Simulation summary

compound & space group & method & remark & onset of direct absorption at 1 per μm [eV] & calculated onset above band gap [eV] & onset of direct absorption at 10 per μm [eV] & direct absorption at 589 nm [per μm] & efficiency of an ideal solar cell 0.5 μm thick by direct absorption [%] \\
\hline
MgSeO3·2H2O & P21/c & r2SCAN shifted to the HSE06 gap & - & 6.48 & 0.10 & 6.59 & 0.00 & 0.0 \\
C$_{14}$H$_{18}$BrNOS & P2$_{1}$ & r2SCAN+rVV10 shifted to the HSE06 gap & - & 4.80 & 0.12 & 5.03 & 0.00 & 0.0 \\
Cs$_{3}$HoY$_{2}$Se$_{6}$ & C2/m & r2SCAN+rVV10 shifted to the HSE06 gap & 4f levels left out & 3.37 & 0.76 & 3.46 & 0.00 & 1.4 \\
Cd$_{2}$ClF$_{3}$ & Cmcm & r2SCAN shifted to the HSE06 gap & - & 4.95 & 0.61 & 5.79 & 0.00 & 0.0 \\